rubidium silver cadmium sulfide RbAgCdS2 [No. 67] by HSE06 -> computed least direct gap 2.96 eV, computed band gap with spin-orbit coupling 2.74 eV
Y-Cu-Zn compound YCu4Zn8 [No. 139] by r2SCAN (remark: metallic, and in good metals electrons carry most of the heat) -> bulk over shear modulus 2.72, longitudinal sound speed 4.60 km/s, transverse sound speed 2.29 km/s, mean sound speed 2.57 km/s, Debye temperature 316 K, minimum lattice thermal conductivity 0.87 W/(m K)
beta-CoCsO2 by r²SCAN+U shifted to the HSE06 gap -> refractive index at 589 nm (along a) 2.14, refractive index at 589 nm (along b) 1.89, refractive index at 589 nm (along c) 2.19
strontium palladium copper arsenide Sr2PdCuAs4 [No. 38] by r2SCAN -> elastic constant (C11) 119 GPa, elastic constant (C12) 49.3 GPa, elastic constant (C13) 53.4 GPa, elastic constant (C22) 102 GPa, elastic constant (C23) 52.8 GPa, elastic constant (C33) 126 GPa